Computed values

| Crystal | Theory | Work of separation [J/m²] | Shortest distance across [Å] | Interface dipole [eV] |
|---|---|---|---|---|
| cubic BN(110)/rhombohedral Bi2Se3(0001) | r2SCAN+rVV10 | 0.35 | 3.12 | 0.21 |